PBEsol+DMFT predicts that monoclinic VHfSi2O7 (space group No. 5) has a largest persistent d-electron local moment in the paramagnet of 2.945 μB and a maximum equal-time d-shell moment of 3.005 μB.
PBEsol+DMFT gives cubic Ru3Ge (space group No. 221) a largest persistent d-electron local moment in the paramagnet of 0.359 μB, a maximum equal-time d-shell moment of 1.596 μB and a quasiparticle mass enhancement of 1.402.
PBEsol+DMFT predicts that hexagonal Al2Mo (space group No. 181) has a largest persistent d-electron local moment in the paramagnet of 0.207 μB, a maximum equal-time d-shell moment of 1.782 μB and a quasiparticle mass enhancement of 1.129.
PBEsol+DMFT gives TiNbGaAl (space group Pmmm) (-2% biaxial strain in the (100) plane) a largest persistent d-electron local moment in the paramagnet of 0.129 μB, a maximum equal-time d-shell moment of 1.711 μB and a quasiparticle mass enhancement of 1.147.
PBEsol+DMFT gives trigonal PtTiS2Se2 (space group No. 164) (external pressure of 6 GPa) a largest persistent d-electron local moment in the paramagnet of 0.077 μB, a maximum equal-time d-shell moment of 1.491 μB and a quasiparticle mass enhancement of 1.079.
PBEsol+DMFT predicts that Nb at the Zn position in cubic spinel Ga2ZnO4 (substituted fraction x = 1/4) has a largest persistent d-electron local moment in the paramagnet of 1.862 μB and a maximum equal-time d-shell moment of 2.081 μB.
PBEsol+DMFT predicts that monoclinic TiSbTe (space group No. 12) has a largest persistent d-electron local moment in the paramagnet of 0.069 μB and a maximum equal-time d-shell moment of 1.632 μB.
PBEsol+DMFT predicts that BaIrRh2In4 (space group R-3m) (+3% biaxial strain in the (11-20) plane) has a largest persistent d-electron local moment in the paramagnet of 0.055 μB, a maximum equal-time d-shell moment of 1.143 μB and a quasiparticle mass enhancement of 1.060.
PBEsol+DMFT gives monoclinic Ni3Pt4WMo (space group No. 8) a largest persistent d-electron local moment in the paramagnet of 0.149 μB, a maximum equal-time d-shell moment of 1.801 μB and a quasiparticle mass enhancement of 1.230.
PBEsol+DMFT predicts that tetragonal MoZr3 (space group No. 129) has a largest persistent d-electron local moment in the paramagnet of 0.179 μB, a maximum equal-time d-shell moment of 1.753 μB and a quasiparticle mass enhancement of 1.046.
PBEsol+DMFT gives a neutral vacant Ta site (site 2 of 2) in orthorhombic VWTa2S8 (space group No. 25) (24 atoms per supercell) a largest persistent d-electron local moment in the paramagnet of 0.511 μB and a maximum equal-time d-shell moment of 1.795 μB.
PBEsol+DMFT predicts that vanadium at the Mn position in tetragonal Ni2PtMnN (space group No. 123) (substituted fraction x = 1/8) has a largest persistent d-electron local moment in the paramagnet of 3.511 μB and a maximum equal-time d-shell moment of 3.684 μB.
PBEsol+DMFT predicts that monoclinic CoFe2 (space group No. 12) has a largest persistent d-electron local moment in the paramagnet of 1.979 μB and a maximum equal-time d-shell moment of 2.440 μB.
PBEsol+DMFT gives WIrCo2 (space group Cmcm) (-0.8% biaxial strain in the (010) plane) a largest persistent d-electron local moment in the paramagnet of 0.241 μB, a maximum equal-time d-shell moment of 1.461 μB and a quasiparticle mass enhancement of 1.406.
PBEsol+DMFT gives rhombohedral PbNiF6 (space group No. 148) a largest persistent d-electron local moment in the paramagnet of 1.907 μB and a maximum equal-time d-shell moment of 1.933 μB.
PBEsol+DMFT gives hexagonal NbHfAsP (space group No. 186) a largest persistent d-electron local moment in the paramagnet of 0.109 μB, a maximum equal-time d-shell moment of 1.744 μB and a quasiparticle mass enhancement of 1.087.
PBEsol+DMFT predicts that tetragonal PdMnYP2 (space group No. 119) (using the YMnNiP2 cell parameters) has a largest persistent d-electron local moment in the paramagnet of 0.761 μB, a maximum equal-time d-shell moment of 2.011 μB and a quasiparticle mass enhancement of 1.583.
PBEsol+DMFT gives MoN2 (space group P63/mmc) (+1.6% uniaxial strain along [1-100]) a largest persistent d-electron local moment in the paramagnet of 0.051 μB and a maximum equal-time d-shell moment of 1.673 μB.
PBEsol+DMFT gives NbNi7 (space group Fm-3m) a largest persistent d-electron local moment in the paramagnet of 0.355 μB, a maximum equal-time d-shell moment of 1.743 μB and a quasiparticle mass enhancement of 1.770.
PBEsol+DMFT gives a (110)-oriented surface of tetragonal Ga2Co3 (space group No. 123) (4.0-Å-thick slab) a largest persistent d-electron local moment in the paramagnet of 1.352 μB, a maximum equal-time d-shell moment of 1.778 μB and a quasiparticle mass enhancement of 3.026.
PBEsol+DMFT predicts that Ta4CoFe3 (space group I4/mmm) has a largest persistent d-electron local moment in the paramagnet of 0.869 μB, a maximum equal-time d-shell moment of 1.849 μB and a quasiparticle mass enhancement of 2.234.
PBEsol+DMFT gives trigonal Ni4Co5Ir (space group No. 156) (external pressure of 7.5 GPa) a largest persistent d-electron local moment in the paramagnet of 0.772 μB, a maximum equal-time d-shell moment of 1.620 μB and a quasiparticle mass enhancement of 1.999.
PBEsol+DMFT predicts that P at the As position in hexagonal AlMn4C2As (space group No. 187) (substituted fraction x = 1/4) has a largest persistent d-electron local moment in the paramagnet of 1.553 μB and a maximum equal-time d-shell moment of 2.388 μB.
PBEsol+DMFT predicts that tetragonal NiCoTe2O2 (space group No. 99) ((001) plane strained biaxially by -1.2%) has a largest persistent d-electron local moment in the paramagnet of 1.447 μB and a maximum equal-time d-shell moment of 1.696 μB.